DFT results

| Compound | Space group | Functional | Result |
|---|---|---|---|
| Ni6Zn2N | P4/mmm | r2SCAN meta-GGA | volume of the conventional unit cell 95.92 Å³; number of formula units Z 1 |
| ZnSnSe3 | R-3 | r2SCAN meta-GGA | cell volume V (hexagonal axes, Z = 6) 772.6 Å³; volume per atom 25.75 Å³ |
| K2Mo3S13 | P31m | vdW-DF3-opt2 | volume of the conventional unit cell 481.5 Å³; number of atoms in the cell 18; volume per atom 26.75 Å³ |
| FeCo3Au3 | Cm | r2SCAN meta-GGA | conventional cell volume 198.7 Å³; number of atoms in the cell 14 |
| MgB2O4 | I4/m | r2SCAN+D3(BJ) | unit cell volume (14 atoms) 127.9 Å³; volume per atom 9.139 Å³ |
| Na3Y2PuTe6 | C2/m | r2SCAN+rVV10 | unit cell volume 757.4 Å³; number of atoms in the cell 24 |
| Cd2STe | P3m1 | PBE+D4 | unit cell volume 118.9 Å³; number of formula units Z 1 |
| BaSr2Ca2 | P4/mbm | r2SCAN meta-GGA | cell volume (10 atoms) 544.2 Å³; volume per atom 54.42 Å³ |